Computed values

## rhombohedral BaTiO3 (R3m)
rigid-ion Morse (force field) results
remark: doubtful
unit cell volume (hexagonal axes, Z = 3): 192.4 Å³

## Li12B2P3O4(PO4)3 (P2_1, monoclinic)
r2SCAN+rVV10 results
unit cell volume (Z = 2): 733.7 Å³
volume per atom: 10.19 Å³

## Zr2NbSnS6Te2 (Cm, monoclinic)
r2SCAN+D3(BJ) results
cell volume (24 atoms): 587.7 Å³
volume per atom: 24.49 Å³

## VNi4Ru (Cmcm, orthorhombic)
DFT (r2SCAN) results
volume of the conventional unit cell (Z = 4): 270.7 Å³